Simulation summary

Within CCSD(T) embedded in RPA+, Cl_i migration in rhombohedral LAO (+1 charge state) (remark: this method missed its lab check) is found to have a migration barrier (in all three dimensions) of 2.01 eV.
Within r²SCAN, monoclinic AgCu4As3O12 (space group C2/c) is found to have a vibrational free energy (50 K) of 68 meV/atom, a vibrational free energy (100 K) of 65 meV/atom, a vibrational free energy (200 K) of 54 meV/atom, a vibrational free energy (298 K) of 35 meV/atom, a vibrational free energy (600 K) of -58 meV/atom and a vibrational free energy (1000 K) of -236 meV/atom.
Within r²SCAN, orthorhombic Co7Hf2 (space group Fmmm) is found to have a log moment slope with log volume of 0.98.
Within isotropic Eliashberg theory in r2SCAN, AlTi2C MAX phase is found to have a superconducting temperature by isotropic Eliashberg theory of 0.0 K.
orthorhombic RuTa11(001) surface (space group Immm) (terminated by 3 Ta, with Ta beneath and, on the other side, Ta3Ru-terminated, with 3 Ta beneath) was studied in r²SCAN, where its mean surface energy equals 2.64 J/m² and its mean tensile surface stress averaged over directions equals 3.2 N/m.
tetragonal Rb2GeBr4 (space group I4/mmm) was studied in r2SCAN+rVV10, where its energy above hull equals 28 meV/atom, its cohesive energy equals 3.06 eV/atom and its density equals 3.75 g/cm³.
cubic Ru3Ta (space group Pm-3m) was studied in PBEsol+SOC, where its superconducting temperature at other mu star (0.10) equals 7.2 K and its superconducting temperature at other mu star (0.16) equals 3.9 K.
Within r2SCAN+rVV10 with HSE06 band edges, cubic LaRu2(110) on orthorhombic yttrium orthoaluminate (001) (remark: this method failed a lab check: a barrier's change between two metals on one substrate) is found to have an electron barrier of 3.50 eV and a hole barrier of 3.85 eV.
Within r²SCAN, tetragonal Al6AuNiY2 (space group P4mm) is found to have a bulk modulus of 99 GPa.
Within r²SCAN, hexagonal IrHf6Te2 (space group P-62m) is found to have a colour CIELAB (L*) of 78, a colour CIELAB (a*) of 1, a colour CIELAB (b*) of 1 and a colour CIELAB (C*) of 1.
tetragonal VNbSi (space group P4/nmm) was studied in PBEsol, where its volume equals 14 Å³ per atom.
orthorhombic Au2CuMg8 (space group Immm) was studied in r²SCAN, where its permittivity at 633 nm (ε1) equals -13 and its permittivity at 633 nm (ε2) equals 27.
rhombohedral Ga7Te10(01-12) on top of orthorhombic strontium zirconate (001) was studied in r2SCAN+rVV10, where its work of separation equals 0.72 J/m², its shortest distance across equals 1.86 Å and its interface dipole equals 1.26 eV.
Within r²SCAN, tetragonal Hf2Sc2O5Se2 (space group I4/mmm) is found to have a mean electron mass of 0.63 electron masses.
Within PBEsol, rhombohedral MnTlF6 (space group R-3) is found to have a lowest optical phonon at the zone centre (negative if imaginary) of 83.76 cm⁻¹.
MnIr3O8 (space group R-3m) (+2% uniaxial strain along [11-20]) was studied in rev-vdW-DF2, where its lattice constant a equals 6.175 Å, its lattice constant c equals 12.65 Å, its density equals 8.949 g/cm³, its mean distance to the nearest neighbour equals 1.982 Å, its shortest distance from Ir to its first shell of neighbours equals 2.003 Å and its longest distance from Ir to its first shell of neighbours equals 2.036 Å.
Within r2SCAN+U, monoclinic CoNiCa2Si4O12 (space group C2) is found to have an energy above hull of 0.0 meV/atom and a density of 3.78 g/cm³.
a zircon-type gadolinium vanadate (110)/tetragonal Ba2HfS4(001) junction was studied in r2SCAN+rVV10 with HSE06 band edges (remark: 4f levels left out), where its valence offset (film less substrate) equals -2.37 eV and its conduction offset (film less substrate) equals 0.462 eV.
Ag2MgSnTe4 (space group I-42m) was studied in HSE06+SOC, where its undoped Seebeck coefficient (600 K) equals -294 μV/K and its undoped Seebeck coefficient (900 K) equals -148 μV/K.
Within GW (G0W0@r2SCAN), cubic ZrSe2 (zirconium diselenide) (space group Fd-3m) is found to have a calculated band gap of 0.7 eV. In the lab, ZrSe2 (C6 (CdI2 type), P-3m1) shows an optical gap of 1.2 eV (298 K).
Within r2SCAN+rVV10, monoclinic AuSr2P (space group P2_1/m) is found to have a shear modulus of 26.0 GPa, a Young's modulus of 66.0 GPa, a Poisson ratio of 0.27, a density of 6.10 g/cm³, a hydrostatic bulk modulus of 48.2 GPa and a universal anisotropy index of 0.77.
Within r2SCAN with HSE06 band edges, a Ni substitutional on Mg in maricite-type VMgAgO4 (in equilibrium with the phases into which the crystal would decompose) is found to have a formation energy with Fermi level at valence band top (charge -1) of 3.33 eV and a formation energy with Fermi level at valence band top (charge -2) of 7.22 eV.
trigonal magnesium bismuthide was studied in r2SCAN+SOC (remark: The undoped crystal's own electrons and holes change the coefficient by 10 μV/K or more up to 10²⁰ per cm³ at 300 K, up to 10²⁰ at 600 K and up to 10²⁰ at 900 K, and the second set's often at heavier doping and lower temperature too. Those values, of which some even have their sign reversed, hang on the overlap, and on giving electrons and holes the same relaxation time. r2SCAN can close a real gap. HSE06 gives these bands no gap), where its undoped conductivity over relaxation time (a, 300 K) equals 10 ×10¹⁸ per Ω m s, its undoped conductivity over relaxation time (a, 600 K) equals 14 ×10¹⁸ per Ω m s, its undoped conductivity over relaxation time (a, 900 K) equals 20 ×10¹⁸ per Ω m s, its undoped conductivity over relaxation time (c, 300 K) equals 20 ×10¹⁸ per Ω m s, its undoped conductivity over relaxation time (c, 600 K) equals 23 ×10¹⁸ per Ω m s and its undoped conductivity over relaxation time (c, 900 K) equals 28 ×10¹⁸ per Ω m s.
tetragonal La2SbO2 (space group I4/mmm) was studied in r²SCAN, where its mean Bader charge (La) equals 1.98 e, its mean Bader charge (Sb) equals -1.25 e and its mean Bader charge (O) equals -1.35 e.